First-principles data

Formula & Symmetry & Functional & Result \\
\hline
Ca2ZrIr3 & P63/mmc & PBEsol with spin–orbit coupling & λ 1.34; relative contribution of the three lowest phonon branches to λ 37 %; superconducting transition temperature 9.9 K; superconducting Tc from anisotropic theory 10 K; McMillan T$_c$ 9.6 K; superconducting transition temperature from the Allen–Dynes formula 10 K \\
Ru$_5$Si$_3$ & Pbam, orthorhombic & r2SCAN & λ 0.69; relative contribution of the three lowest phonon branches to λ 27 %; superconducting transition temperature 4.2 K; superconducting Tc from anisotropic theory 4.5 K; McMillan T$_c$ 4.7 K; superconducting transition temperature from the Allen–Dynes formula 4.9 K \\
LiPdIn$_2$ & Fm$\bar{3}$m, cubic & r2SCAN & λ 0.40; relative contribution of the three lowest phonon branches to λ 58 %; superconducting transition temperature 0.16 K; superconducting Tc from anisotropic theory 0.19 K; McMillan T$_c$ 0.19 K; superconducting transition temperature from the Allen–Dynes formula 0.19 K \\
Ni3Sn-type MoRh$_3$ & - & r2SCAN & λ 0.46; relative contribution of the three lowest phonon branches to λ 14 %; superconducting transition temperature 1.1 K; superconducting Tc from anisotropic theory 1.2 K; McMillan T$_c$ 1.2 K; superconducting transition temperature from the Allen–Dynes formula 1.2 K \\
Mo3B & Cmcm & r2SCAN & λ 0.86; relative contribution of the three lowest phonon branches to λ 31 %; superconducting transition temperature 9.5 K; superconducting Tc from anisotropic theory 9.8 K; McMillan T$_c$ 9.9 K; superconducting transition temperature from the Allen–Dynes formula 10 K \\
Heusler TmPd2In & - & r2SCAN & λ 0.51; relative contribution of the three lowest phonon branches to λ 57 %; superconducting transition temperature neglecting 4f magnetic moments 0.66 K; anisotropic superconducting T$_c$ neglecting 4f magnetic moments 0.73 K; McMillan superconducting critical temperature in the absence of 4f moments 0.76 K; superconducting transition temperature from the Allen–Dynes equation without 4f moments 0.78 K \\
BaAuSn3 & I4mm & PBEsol with spin–orbit coupling & λ 0.33; relative contribution of the three lowest phonon branches to λ 34 %; superconducting transition temperature 0.00 K; superconducting Tc from anisotropic theory 0.00 K; Sommerfeld constant γ including the electron-phonon factor (1 + λ) 3.8 mJ/(K² mol of formula units); Fermi-level density of states g(E$_F$) summed over spin 0.25 per eV per atom \\
Ca$_3$Mg$_4$In$_4$ & Immm, orthorhombic & r2SCAN & λ 0.42; relative contribution of the three lowest phonon branches to λ 32 %; superconducting transition temperature 0.23 K; superconducting Tc from anisotropic theory 0.29 K; McMillan T$_c$ 0.28 K; superconducting transition temperature from the Allen–Dynes formula 0.29 K \\